Calculated properties

Compound, Symmetry, System, Functional, Remark, Result
CaIr2As2, P3221, -, DFT-r2SCAN, -, theoretical least direct gap with spin-orbit coupling 0.32 eV
Bi4Se3S3, Pmc21, "N on S's site, site 2a at 0 0.31 0.87", r2SCAN+rVV10 with HSE06 band edges, further charges may be stable, unpaired electrons (charge +3) 2; unpaired electrons (charge -1) 0.00
Mn3Si2Te6, P-31c, -, r2SCAN+rVV10, -, theoretical band gap 0.52 eV
(103) CaIr2Ge2 surface, I4/mmm, terminated by Ir over Ge, DFT-r2SCAN, -, surface energy 1.28 J/m²
ZrCu2Zn, Fm-3m, -, DFT-r2SCAN, -, net magnetic moment 0.00 μB per atom
Sr3Si2P4, C2/c, -, r2SCAN+rVV10, -, bulk over shear modulus 1.48; longitudinal sound speed 5.57 km/s; transverse sound speed 3.32 km/s; mean sound speed 3.68 km/s; Debye temperature 375 K; minimum lattice thermal conductivity 0.80 W/(m K)
MgPd2Au, P4/mmm, -, DFT-r2SCAN, -, resistivity times mean free path along worst axis 11.9 ×10⁻¹⁶ Ω m²
Hf2PtPd, Amm2, -, HISS, -, volume 18.5 Å³ per atom